MoWSn2Se8 (P3m1, No. 156), constrained to the Sn2WMoS8 lattice; rVV10; lowest optical phonon at the zone centre (negative if imaginary): 17.41 cm⁻¹
RhVNbTa (P4mm, No. 99); r2SCAN; plasma frequency: 4.39 eV; rms Fermi velocity: 4.12 ×10⁵ m/s; resistivity times mean free path: 11.3 ×10⁻¹⁶ Ω m²; lowest plasma frequency: 3.56 eV; highest plasma frequency: 4.75 eV; resistivity times mean free path along best axis: 9.70 ×10⁻¹⁶ Ω m²
Cd4STe3 (P3m1); optB88-vdW; energy of formation: -0.48 eV per atom
WHf2Si2 (P4/mbm, No. 127); r2SCAN; mean interband ε2 from 800 to 2500 nm: 36
Zn2Rh4FeTi (P4/mmm, No. 123); r2SCAN; magnetisation: 0.47 T; spin polarisation at Fermi level: 16 %
RbIBr2 (R-3m, No. 166), -1.2% axial strain in the [0001] direction; HSE06; mean electron mass: 0.80 electron masses
KGaF4 (Cmcm); r2SCAN; mean Bader charge (K): 0.91 e; mean Bader charge (Ga): 2.22 e; mean Bader charge (F): -0.78 e
Pb2K2Ge2O7 (P-3, No. 147); r2SCAN; electron mass (in the ab plane): 0.48 m_e; electron mass (along c): 1.1 m_e